Q: What does PET-OMAD-S (machine-learned potential) give for Ga5PAs3Sb (space group R3m)?
A: The formation energy is -0.26 eV/atom.